crystal	symmetry	functional	result
SrPdAlSi2	I-4m2	PBEsol	cell volume V 182.0 Å³; number of formula units Z 2
Ba5W2O11	P1	r2SCAN	cell volume V (18 atoms) 330.1 Å³
CdSnSeTe	P6_3mc	rev-vdW-DF2	cell volume V 268.3 Å³; number of atoms in the cell 8
Ru2PO5	I4_1/amd	CHGNet 0.3.0 (machine-learned potential)	cell volume V (Z = 4) 372.0 Å³; volume per atom 11.62 Å³
LiCa2NiN2	P-4m2	r2SCAN	cell volume V 178.0 Å³; number of formula units Z 2
Sc4ZnAuAg6	I4mm	PBEsol	cell volume V (Z = 2) 427.0 Å³
Au2Ag3In5Sn2	Cm	PBEsol	cell volume V (24 atoms) 522.0 Å³
Mg2Zn3CdS2Se4	P1	r2SCAN	cell volume V (Z = 1) 284.4 Å³; volume per atom 23.70 Å³
Ca3Pd2Sb4	C2/m	r²SCAN+rVV10	cell volume V 447.7 Å³; number of atoms in the cell 18
Ti2Mo	C2/m	PBEsol	cell volume V 190.1 Å³; number of atoms in the cell 12
SnGe2SiO8	C2/m	r2SCAN	cell volume V (24 atoms) 229.7 Å³
BN	Fmm2	optB88-vdW	cell volume V (8 atoms) 71.08 Å³
Sc2Ru3In	Cmmm	r2SCAN	cell volume V 195.7 Å³; number of atoms in the cell 12
Ni3Pd	C2/m	EAM (force field)	cell volume V (Z = 4) 192.3 Å³
CdNiF4	P2_1/c	r²SCAN+U	cell volume V (12 atoms) 155.0 Å³; volume per atom 12.92 Å³
HfPd3	Pm-3m	HSE06	cell volume V (4 atoms) 62.76 Å³
NiSc4N3	P4/mmm	r2SCAN	cell volume V (Z = 2) 202.6 Å³; volume per atom 12.66 Å³
CsGaH4	Pnma	PBEsol	cell volume V (24 atoms) 434.3 Å³; volume per atom 18.09 Å³
TiTaVSi6	P2	SCAN	cell volume V (9 atoms) 122.3 Å³
Zr7W6O30	P3	HSE06	cell volume V (Z = 1) 596.4 Å³
NbVN2	Pmm2	PET-OMat-S (machine-learned potential)	cell volume V 39.68 Å³; number of atoms in the cell 4
ScPdIn2	Cmcm	r2SCAN	cell volume V (Z = 4) 328.6 Å³
Cr3Si-type Nb3Si	-	PBEsol	cell volume V (Z = 2) 129.3 Å³
Ag2Ga2TeS3	C2	r²SCAN+rVV10	cell volume V 370.4 Å³; number of formula units Z 2